MgSe2 (110)/La2Zr2O7 (110)
functional: r2SCAN+rVV10
work of separation W_sep: 0.58 J/m2
closest atomic contact across the interface: 1.94 Å
interface dipole barrier: 1.13 eV

GaSbAl4N2P4 in Cm
functional: DFT-LDA
calculated electronic band gap: 0.48 eV

LuCuO3 in Pnma
functional: r2SCAN+U
G-modulus: 70 GPa
elastic modulus (E): 183 GPa

Cu2GaBS4 in I-4, S_B
functional: HSE06 hybrid DFT
(−2/−3) defect level above the top of the valence band: 1.99 eV
(−2/−3) defect level below the bottom of the conduction band: 1.09 eV

Tl3TmSc2Te6 in C2/m
functional: r2SCAN+rVV10
remark: 4f levels left out
E_hull: 2 meV per atom
ρ: 7.12 g/cc
spin-orbit-corrected formation energy per atom: -1.084 eV per atom

La3Pd4Ag2 in C2/m
functional: r2SCAN meta-GGA
reflectance at a wavelength of 450 nm: 43 %
reflectance at a wavelength of 550 nm: 45 %
reflectance at a wavelength of 633 nm: 52 %
reflectance at a wavelength of 650 nm: 52 %

Mg3Ga4Al7 in C2/m
functional: r2SCAN meta-GGA
mean Mg Bader volume: 7.3 Å^3
mean Ga Bader volume: 31.4 Å^3
mean Al Bader volume: 15.3 Å^3

Pnma LaGaO3(001) on F-43m ZnTe(110)
functional: r2SCAN+rVV10 with HSE06 band edges
VBM of the film relative to the substrate: -3.02 eV
CBM of the film relative to the substrate: 0.45 eV

MgZnGa6 in P4/mmm
functional: PET-OMat-S (machine-learned potential)
cell volume per atom: 18.5 Å³/atom

RuSiO4 in I-4
functional: r2SCAN meta-GGA
ρ: 3.33 g/cc
E_compound − E_competing phases: 546 meV per atom
crystal binding energy relative to isolated atoms: 5.28 eV per atom

Sr2TiPbO6 in C2/m
functional: HSE06 hybrid DFT
cell volume per atom: 13.1 Å³/atom

CeNi4PdH7 in F-43m
functional: r2SCAN meta-GGA
−ε_1/ε_2 at 633 nm: 0.27
percentage of solar radiation absorbed by an opaque slab: 47 %
daylight transmittance of a 10 nm film: 37 %
mean imaginary part of the interband dielectric function from 800 to 2500 nm: 35

MoMn2P in Cmcm
functional: r2SCAN meta-GGA
plasma energy ħω_p: 2.33 eV
root-mean-square Fermi velocity: 2.08 ×10⁵ m/s
λ × ρ_0: 20.8 ×10⁻¹⁶ Ω m²
lowest Drude plasma frequency: 1.39 eV
ω_p,max: 3.03 eV
resistivity scaling figure of merit ρλ for the best axis: 14.1 ×10⁻¹⁶ Ω m²

CsNaPbF6 in P312
functional: r2SCAN meta-GGA
cell volume per atom: 21.4 Å³/atom

Sc2CoGa in P4/mmm
functional: r2SCAN meta-GGA
d(log moment)/d(log volume): 1.09
B: 92.2 GPa

LaIBr2 in Cmc21, +2% strain along [100], no Poisson relaxation
functional: rVV10
frequency of the lowest Γ-point optical mode (negative values denote imaginary frequencies): 46.58 cm^-1

SrPdIn in Pnma
functional: r2SCAN meta-GGA
upper limit of the phonon spectrum: 152 cm^-1
⟨ω_ph⟩: 99 cm^-1
θ_D (from mean phonon frequency): 190 K
max. phononic bandgap width: 0 cm^-1
vibrational zero-point energy: 18.4 meV per atom
heat capacity per unit mass at constant volume and 298 K: 0.237 J g⁻¹ K⁻¹

YMgO(BO3) in Pnma
functional: r2SCAN meta-GGA
calculated minimum direct band gap: 5.03 eV

Zr8Zn in I4/mmm
functional: r2SCAN meta-GGA
EFG tensor eigenvalue V_zz for Zn: -1.02 ×10²¹ V/m²
η_Q(Zn): 0.00
Zn quadrupolar coupling magnitude: 3.01 MHz
highest NQR transition frequency for Zn: 0.902 MHz

Cs2NpO2Cl4 in C2/m
functional: r2SCAN+U
average net Bader charge per Cs atom: 0.89 e
average net Bader charge per Np atom: 2.73 e
average net Bader charge per O atom: -0.88 e
average net Bader charge per Cl atom: -0.69 e

Tl2HgNpBr8 in P2/m
functional: r2SCAN+U
EFG tensor eigenvalue V_zz for Tl: 2.69 ×10²¹ V/m²

Cr2Mn3Ga in P4/mmm
functional: r2SCAN meta-GGA
local magnetic moment on Cr: -2.99 Bohr magnetons
local magnetic moment on Ga: -0.09 Bohr magnetons

Rh4AsP in P4/mmm
functional: r2SCAN meta-GGA
ε″ (interband, 0.5 eV): 18
ε″ (interband, 0.75 eV): 12
ε″ (interband, 1 eV): 15
ε″ (interband, 1.25 eV): 15
ε″ (interband, 1.5 eV): 14
ε″ (interband, 2 eV): 16

Sr3Ga2O6 in I4/mmm, H_i
functional: HSE06 hybrid DFT
(+1/−1) defect level above the top of the valence band: 2.09 eV
(+1/−1) defect level below the bottom of the conduction band: 0.76 eV